r2SCAN+U+rVV10 run on WBr2Cl2 (Cmmm) finished: unit cell volume = 270.2 Å³, number of formula units Z = 2, volume per atom = 27.02 Å³
OFR2 run on MgCdS2 (Cm) finished: cell volume = 376.1 Å³, number of formula units Z = 4